- BaSrLi2P2 [P-3m1]: LDA unit cell volume (6 atoms) 134.9 Å³
- Sn₃(BF₄)F₅ [No. 14]: r2SCAN+rVV10 unit cell volume (52 atoms) 783.1 Å³, volume per atom 15.06 Å³
- GaTaCl₆ [No. 146]: r2SCAN+rVV10 unit-cell volume (hexagonal axes) 653.3 Å³, number of atoms in the cell 24
- periclase (magnesium oxide): r2SCAN+D3 unit cell volume 73.20 Å³, number of formula units Z 4